Computed values

formula	space group	case	theory	remark	result
strontium aluminate	Ama2, #40	mobile electrons	HSE06 + SOC	-	S at carrier concentration 1e+18 cm⁻³ and T = 300 K -390 uV/K; S at carrier concentration 1e+19 cm⁻³ and T = 300 K -201 uV/K; S at carrier concentration 1e+20 cm⁻³ and T = 300 K -62 uV/K
GeAs4Se7	P-3m1, #164	mobile electrons	HSE06 + SOC	-	S at carrier concentration 1e+18 cm⁻³ and T = 300 K -322 uV/K; S at carrier concentration 1e+19 cm⁻³ and T = 300 K -134 uV/K; S at carrier concentration 1e+20 cm⁻³ and T = 300 K -56 uV/K; S at carrier concentration 1e+21 cm⁻³ and T = 300 K -68 uV/K
La3TeO9B	P6_3, #173	mobile electrons	HSE06 + SOC	-	S at carrier concentration 1e+18 cm⁻³ and T = 300 K -488 uV/K; S at carrier concentration 1e+19 cm⁻³ and T = 300 K -293 uV/K; S at carrier concentration 1e+20 cm⁻³ and T = 300 K -122 uV/K; S at carrier concentration 1e+21 cm⁻³ and T = 300 K -27 uV/K
Ge2As2Te5	P-3m1	electrons	r2SCAN + SOC	The undoped crystal's own electrons and holes change the coefficient by 10 μV/K or more up to 10¹⁸ per cm³ at 300 K, up to 10¹⁹ at 600 K and up to 10²⁰ at 900 K, and the second set's often at heavier doping and lower temperature too. Those values, of which some even have their sign reversed, hang on the gap, and on giving electrons and holes the same relaxation time. r2SCAN usually makes a gap too narrow. HSE06 gives these bands a gap of 0.37 eV	S at carrier concentration 1e+18 cm⁻³ and T = 300 K -330 uV/K; S at carrier concentration 1e+19 cm⁻³ and T = 300 K -248 uV/K; S at carrier concentration 1e+20 cm⁻³ and T = 300 K -106 uV/K; S at carrier concentration 1e+21 cm⁻³ and T = 300 K -59 uV/K